Computed values

| compound | symmetry | functional | result |
|---|---|---|---|
| Rh2VSn | I4/mmm | r2SCAN+rVV10 | cell volume (Z = 2) 120.6 Å³ |
| half-Heusler VNiSb | - | r2SCAN | unit cell volume (12 atoms) 202.0 Å³ |
| Mg2PbSe4 | I-42m | r2SCAN | cell volume V (14 atoms) 412.6 Å³ |
| SrZnSn | P63/mmc | r2SCAN | unit-cell volume (6 atoms) 169.3 Å³; volume per atom 28.21 Å³ |
| TiNbCo2Cu | Ama2 | MACE-MPA-0 (machine-learned potential) | unit cell volume 549.0 Å³; number of atoms in the cell 40 |
| Zn3O2 | Cmc21 | r2SCAN | conventional cell volume 1520 Å³; number of atoms in the cell 120; volume per atom 12.67 Å³ |
| La2CuTcO6 | P21/c | r2SCAN+rVV10 | unit cell volume (Z = 2) 249.2 Å³; volume per atom 12.46 Å³ |
| PtSnTe | P213 | r2SCAN | cell volume 280.2 Å³; number of formula units Z 4 |
| Mo3Ru2Ni | P-6m2 | SevenNet-0 (machine-learned potential) | volume of the conventional unit cell (6 atoms) 86.62 Å³ |
| Ag3SbTe3 | Cc | r2SCAN+rVV10 | conventional cell volume 793.5 Å³; number of atoms in the cell 28 |
| Nb7Mo | I4/mmm | OFR2 | unit cell volume 276.9 Å³; number of formula units Z 2; volume per atom 17.31 Å³ |
| PbGeS2 | Pmc21 | r2SCAN+rVV10 | unit cell volume (8 atoms) 185.3 Å³; volume per atom 23.16 Å³ |